crystal, space group, theory, remark, result, lab value
Fe15O16, C2/m, r²SCAN+U, -, E_hull 57 meV/atom; calculated density 5.52 g/cc, -
Hg3CdS4, I-42m, r²SCAN+rVV10, -, E_hull 35 meV/atom; cohesive energy 2.33 eV/atom; calculated density 6.87 g/cc; ΔH_f (incl. SOC) -0.351 eV/atom, -
orthorhombic NdPmAl2O6, "Imm2, No. 44", r2SCAN, 4f levels left out, E_hull 1 meV/atom; calculated density 6.91 g/cc, -
orthorhombic RbVO3, "Pbcm, No. 57", r2SCAN, -, E_hull 0.0 meV/atom; cohesive energy 5.33 eV/atom; calculated density 3.56 g/cc, -
orthorhombic RbTl2IrBr6, "Pmmn, No. 59", r²SCAN+rVV10, -, E_hull 67 meV/atom; cohesive energy 3.08 eV/atom; calculated density 5.33 g/cc; ΔH_f (incl. SOC) -0.839 eV/atom, -
hexagonal CsRb4CuP2, "P6_3/mmc, No. 194", r²SCAN+rVV10, -, E_hull 0.0 meV/atom; cohesive energy 2.29 eV/atom; calculated density 3.55 g/cc, -
NaTaO2, P63/mmc, r2SCAN, -, E_hull 17 meV/atom; cohesive energy 6.12 eV/atom; calculated density 9.05 g/cc; ΔH_f (incl. SOC) -2.435 eV/atom, -
rhombohedral Ag7Nb(SO4)6, "R-3, No. 148", r2SCAN, -, E_hull 0.0 meV/atom; cohesive energy 4.22 eV/atom; calculated density 4.56 g/cc, -
C6H14Cl6N2Pt, R-3m, r²SCAN+rVV10, -, E_hull 128 meV/atom; cohesive energy 3.92 eV/atom; calculated density 2.74 g/cc; ΔH_f (incl. SOC) -0.383 eV/atom, -
monoclinic RbPbZnBr5, "C2/c, No. 15", r²SCAN+rVV10, -, E_hull 48 meV/atom; cohesive energy 2.88 eV/atom; calculated density 4.40 g/cc; ΔH_f (incl. SOC) -1.217 eV/atom, -
cubic CoRh5S8, "F-43m, No. 216", r2SCAN, -, E_hull 48 meV/atom; cohesive energy 4.54 eV/atom; calculated density 5.80 g/cc, -
orthorhombic SrLuCuSeS2, "Cmcm, No. 63", r2SCAN, -, E_hull 19 meV/atom; cohesive energy 4.92 eV/atom; calculated density 5.81 g/cc, -
spinel Sn3N4, Fd-3m, r2SCAN, -, E_hull 89 meV/atom; cohesive energy 4.05 eV/atom; calculated density 7.42 g/cc; ΔH_f (incl. SOC) 0.088 eV/atom, "density 7.42 g/cm³ (γ, spinel)"
monoclinic CaSeO3, "P2_1/c, No. 14", r²SCAN+rVV10, -, E_hull 57 meV/atom; cohesive energy 4.73 eV/atom; calculated density 3.42 g/cc, -
monoclinic LiPtI4, "P2_1/c, No. 14", r²SCAN+rVV10, -, E_hull 53 meV/atom; cohesive energy 2.79 eV/atom; calculated density 6.29 g/cc; ΔH_f (incl. SOC) -0.512 eV/atom, -
orthorhombic PbZn4SiTeO10, "Pnma, No. 62", r2SCAN, -, E_hull 0.0 meV/atom; cohesive energy 4.36 eV/atom; calculated density 6.17 g/cc; ΔH_f (incl. SOC) -1.744 eV/atom, -